When Ba6Y2Fe4O15 (barium yttrium iron oxide) in P2/c, monoclinic is calculated with r²SCAN+U, the magnetic moment is 0.00 μB/formula unit. When the Sc-W-Fe compound ScW2Fe9 in R-3m, rhombohedral is calculated with DFT-r2SCAN, the magnetic moment is 20.11 μB/formula unit. When TaGaAs (tantalum gallium arsenide) in C2/m, monoclinic is calculated with DFT-r2SCAN, the magnetic moment is 0.00 μB/formula unit. When La5Sb3 (lanthanum antimonide) in P63/mcm, hexagonal is calculated with r²SCAN+rVV10 (remark: the magnetic order is undecided), the magnetic moment is 1.67 μB/formula unit. We ran DFT-r2SCAN on NiCoF6 (nickel cobalt fluoride) in R-3, rhombohedral and found that its magnetic moment is 3.00 μB/formula unit. We ran PBE+U on Li3V6O13 (lithium vanadium oxide) in C2/m, monoclinic (remark: another spin order may be lower) and found that its magnetic moment is 7.00 μB/formula unit. We ran DFT-HSE06 on AcNbO4 in I41/a and found that its magnetic moment is 0.00 μB/formula unit. When YMg3N3 (yttrium magnesium nitride) in R3m, rhombohedral is calculated with DFT-r2SCAN, the magnetic moment is 0.00 μB/formula unit. When Cu2ZnSiO4 in C2/m is calculated with DFT-r2SCAN, the magnetic moment is 0.00 μB/formula unit. When Sc2CuSi2 (scandium copper silicide) in P4/mbm, tetragonal is calculated with DFT-r2SCAN, the magnetic moment is 0.00 μB/formula unit. We ran DFT-r2SCAN on KBa11Ti9V3N24 in Cmm2, orthorhombic and found that its magnetic moment is 0.00 μB/formula unit. When PoTe in Fm-3m is calculated with r²SCAN+rVV10, the magnetic moment is 0.00 μB/formula unit. We ran DFT-r2SCAN on GdNi4Si (gadolinium nickel silicide) in Cmmm, orthorhombic and found that its magnetic moment is 7.11 μB/formula unit. We ran DFT-PBEsol on NaVW2O8 (sodium vanadium tungsten oxide) in P2, monoclinic and found that its magnetic moment is 2.00 μB/formula unit. When Y6WO12 (yttrium tungsten oxide) in R-3, rhombohedral is calculated with DFT-HSE06, the magnetic moment is 0.00 μB/formula unit. When hexagonal BaFeO3 is calculated with DFT-r2SCAN, the magnetic moment is 3.33 μB/formula unit.